First-principles data

half-Heusler PbPdZr (No. 216)
functional: DFT (r2SCAN)
average sound velocity vm: 2.55 km/s
maximum sound velocity over all directions: 4.42 km/s
min. single-crystal sound speed (all directions): 2.11 km/s
polycrystalline acoustic impedance: 43.6 MRayl
κ_min (Cahill, 300 K): 0.59 W/m·K